| Compound | Space group | Method | Result |
|---|---|---|---|
| Ru₆₃Rh intermetallic | Fmm2, orthorhombic | r²SCAN | unit cell volume 3453 Å³; number of formula units Z 4 |
| Fr₂PbF₆ (francium lead fluoride) | P3̄m1, trigonal | r²SCAN | volume of the conventional unit cell (9 atoms) 189.2 Å³; volume per atom 21.02 Å³ |
| LiMg12Ni4TcO18 | P4/nmm | r²SCAN+U | cell volume V 670.3 Å³; number of atoms in the cell 72 |
| Pt₃Cd intermetallic | Cmmm, orthorhombic | r²SCAN+SOC | unit cell volume (8 atoms) 127.9 Å³; volume per atom 15.99 Å³ |
| HfZr₂TiS₈ (hafnium zirconium titanium sulfide) | P4̄m2, tetragonal | PBEsol+U | cell volume V 233.3 Å³; number of atoms in the cell 12 |
| PbSi₂CGe₂ | P3m1, trigonal | PBE | unit-cell volume 115.0 Å³; number of formula units Z 1; volume per atom 19.16 Å³ |
| Al₂SbP | I4̄2d, tetragonal | r²SCAN | unit cell volume 393.0 Å³; number of formula units Z 4 |
| Tm₃Co₄Ni₃B₂ (thulium cobalt nickel boride) | C2/m, monoclinic | PBE | unit cell volume 308.2 Å³; number of atoms in the cell 24 |